DFT results

HSE06 hybrid DFT gives CuNi₂AsO₆ [R3] a computed minimum direct energy gap of 1.37 eV. DFT (PBEsol) predicts that CsMg₄P₃ [P4/mmm] has a directional harmonic mean hole mass ⟨1/mh*⟩⁻¹ of 1.246 m_0, a Hill shear modulus of 20.95 GPa, an E_VRH of 51.42 GPa, an elastic constant C11 of 88.80 GPa and an elastic constant C12 of 15.92 GPa. r2SCAN meta-GGA predicts that Ti₆NbAl₅ [Cmmm] has a N_3d(EF) of Ti in states/(eV·Ti atom) of 1.25, a N_4d(EF) of Nb in states/(eV·Nb atom) of 0.46 and a N_3p(EF) of Al in states/(eV·Al atom) of 0.13. HSE06 hybrid DFT predicts that the (100) surface plane of Ti₅Sn [Cmmm] (8.0 Å slab) has a computed electronic band gap of 0.00 eV. r²SCAN+rVV10 predicts that non-crystalline TiO₂–SiO₂ (91 mol% TiO₂, 9 mol% SiO₂) (remark: a learned potential made the glass) has a harmonic heat capacity at 100 K of 0.239 J g⁻¹ K⁻¹, a harmonic heat capacity at 150 K of 0.392 J g⁻¹ K⁻¹, a harmonic heat capacity at 200 K of 0.516 J g⁻¹ K⁻¹, a harmonic heat capacity at 250 K of 0.611 J g⁻¹ K⁻¹, a harmonic heat capacity at 300 K of 0.682 J g⁻¹ K⁻¹ and a harmonic heat capacity at 400 K of 0.776 J g⁻¹ K⁻¹. r2SCAN meta-GGA gives Pb₂MgO₅ [Cmcm] a density of states effective mass for electrons of 0.22 m_0, an effective density of states in the conduction band at 300 K of 2.6e+18 cm^-3, a CB1–CB2 separation of 1.84 eV, an effective mass (holes) of 1.6 m_0, a density of states effective mass of holes of 3.2 m_0 and a valence band effective density of states Nv at 300 K of 1.5e+20 cm^-3. r²SCAN+U gives Ba2SrCr2O8 [P1] (remark: has imaginary modes; without LO-TO splitting) a highest optical phonon frequency at Γ of 861 cm-1. HSE06 hybrid DFT gives Cs2Li2ThSe4 [C2/m] a computed minimum direct energy gap of 2.94 eV, a computed energy gap including spin-orbit interaction of 2.74 eV and a computed minimum direct band gap with spin-orbit coupling of 2.87 eV. r2SCAN meta-GGA gives Li3GeSb3Te7 [R3] an average volume per atom of 29.0 Å3/atom. r2SCAN meta-GGA predicts that Y₃CuGa₂Al₃ [P6̄2m] has a mean interband ε″ (800–2500 nm) of 32. r²SCAN+rVV10 predicts that La3AlSi2 [Cmcm] has a bulk modulus K of 62 GPa. r2SCAN meta-GGA gives BaAu₂Al₂ [I4/mmm] an absorption cross section per unit volume of a small sphere in water from 400 to 700 nm of 29 μm²/μm³ and an absorption cross section per unit volume of a small sphere in water from 700 to 1350 nm of 4.3 μm²/μm³. AM05 gives Hf₅C₄O [R3̄m] (ε_[112̄0] = -3%, uniaxial) a computed electronic band gap of 0.00 eV. revTPSS gives CsZnInBr₄Cl₂ [C2] (remark: doubtful: it includes the strain energy of another functional's geometry) an alloy formation enthalpy from the P312 parent compounds CsZnInCl₆ and CsZnInBr₆ of 0.284 meV atom⁻¹. r2SCAN meta-GGA predicts that SrMg22Zn6 [Fm-3m] has an unscreened free-carrier plasma energy ħω_p of 4.72 eV, a lowest plasmon excitation energy of 10.94 eV, a Q_LSP (−ε′/ε″) at 633 nm of 1.4, a solar absorptivity of the opaque material of 18 %, a fraction of daylight transmitted by a 10-nm-thick film of 22 % and a mean interband ε″ (800–2500 nm) of 56. r2SCAN meta-GGA gives Cd₄ZnS₃Te₂ [Cm] (remark: doubtful) a directional harmonic mean hole mass ⟨1/mh*⟩⁻¹ of 0.295 m_0. r2SCAN meta-GGA gives Tb₃FeAlS₇ [P6₃] a shear modulus μ of 34.3 GPa, a tensile modulus of 88.1 GPa, a Poisson's ratio of 0.28, a volumetric mass density of 5.27 g cm⁻³, a bulk modulus of 67.9 GPa and an elastic anisotropy index Aᵁ of 0.03. r2SCAN meta-GGA predicts that LaSF [P4/nmm] (at 300 kelvin) has a κL along a of 4.8 W m-1 K-1, a lattice thermal conductivity κl in the b direction of 4.8 W m-1 K-1 and a c-axis lattice thermal conductivity of 4.5 W m-1 K-1. r²SCAN+rVV10 gives LiSrIn₂Cl₅ [Cmc2₁] a ⟨q_Bader⟩(Li) of 0.90 e, a ⟨q_Bader⟩(Sr) of 1.62 e, a ⟨q_Bader⟩(In) of 0.80 e and a ⟨q_Bader⟩(Cl) of -0.82 e. r2SCAN meta-GGA gives Mg₂SnN [R3̄m] an unscreened free-carrier plasma energy ħω_p of 6.03 eV, a minimum unscreened plasma energy over polarizations of 2.34 eV, a lowest plasmon excitation energy of 13.46 eV, a Q_LSP (−ε′/ε″) at 633 nm of 1.1 and a solar absorptivity of the opaque material of 37 %. r2SCAN meta-GGA gives Sr2Bi2O5 [Pnma] (at 600 K) a κph of 1.6 W m-1 K-1, an isotopically pure κph of 1.6 W m-1 K-1, a lattice thermal conductivity at a crystallite size of 100 nm of 1.3 W m-1 K-1, a lattice thermal diffusivity αL of 0.76 mm²/s, a heat capacity at constant volume (Cv) of 2.09 MJ/(m³ K) and an anharmonic phonon linewidth as a percentage of phonon frequency (weighted by heat capacity) of 6.8. r²SCAN+U shifted to the HSE06 gap gives Zn₂FeV₃O₈ [R3̄m] a static refractive index n(0) of 2.23, an electronic dielectric constant of 4.97, a refractive index at 589 nm of 2.52, a birefringence Δn at long wavelengths of 0.058, a Δn at 589 nm of 0.177 and an E_onset (direct absorption, α = 1/μm) of 2.34 eV. r2SCAN meta-GGA gives Y₆RuCu₅ [Cmmm] a N_4d(EF) of Y in states/(eV·Y atom) of 0.81, a N_4d(EF) of Ru in states/(eV·Ru atom) of 0.47 and a N_3d(EF) of Cu in states/(eV·Cu atom) of 0.12. HSE06 hybrid DFT predicts that Zn₃TeS₂ [Cc] has a computed electronic band gap of 2.58 eV. r²SCAN+rVV10 gives Rb₄SnSiS₆ [Cm] a 4p orbital population per Rb atom (occupied states) of 6.0, a VBM-referenced center of mass of the occupied Rb 4p partial DOS of -9.89 eV, a 5s orbital population per Sn atom (occupied states) of 1.1, a VBM-referenced center of mass of the occupied Sn 5s partial DOS of -8.00 eV, a 5p orbital population per Sn atom (occupied states) of 2.0 and a 3p orbital population per Si atom (occupied states) of 2.2. r2SCAN meta-GGA gives YGa2Al [P4/mmm] a C11 of 135 GPa, a C12 of 38.1 GPa, a C13 of 41.9 GPa, a C33 of 159 GPa, a C44 of 45.1 GPa and a C66 of 48.5 GPa. r2SCAN meta-GGA gives CaLaGa [Cmcm] a width of the hyperbolic region of 0.00 eV and a mean interband ε″ (800–2500 nm) of 30. r2SCAN meta-GGA gives Mg₂NiCu₅ [P4/mmm] an interband imaginary permittivity ε″ at 3 eV of 7.0 and an interband imaginary permittivity ε″ at 5 eV of 5.7. r²SCAN+rVV10 gives Pt(111)/baddeleyite-structured HfO₂(1̄11) a film–substrate separation of 1.66 Å. DFT (PBE) gives ZrI₃ [Pmmn] a formation energy from the elements of -0.98 eV atom⁻¹. In the lab, ZrI3 (phase not stated) shows a formation enthalpy of -397.48 kJ/mol, or -1.0299 eV/atom (298 K). r2SCAN meta-GGA gives LaBi₂TaO₇ [Imma] a Vzz(La) of 25.9 ×10²¹ V/m², a La quadrupolar asymmetry parameter ηQ of 0.45, an absolute value of eQV_zz/h at the lanthanum nucleus of 129 MHz, a maximum lanthanum nuclear quadrupole resonance (NQR) frequency of 27.0 MHz, a Vzz(Ta) of 14.6 ×10²¹ V/m² and a Ta quadrupolar asymmetry parameter ηQ of 0.08. r2SCAN meta-GGA predicts that U3Fe2Si7 [Cmmm] (remark: metallic, and in good metals electrons carry most of the heat) has a ratio of bulk to shear moduli (K/G) of 1.48, a longitudinal speed of sound of 5.32 km/s, a transverse wave speed cT of 3.17 km/s, a mean sound speed of 3.51 km/s, a Debye characteristic temperature of 411 K and a minimum phonon thermal conductivity of 1.0 W m-1 K-1.